DFT results

According to WC, SrIn4Bi2 [C2/m] has a cell volume of 404.9 Å³ and a number of atoms in the cell of 14.
At the r²SCAN+rVV10 level, Si2CO6 [Ima2] shows a unit cell volume of 442.4 Å³, a number of atoms in the cell of 36 and a volume per atom of 12.29 Å³.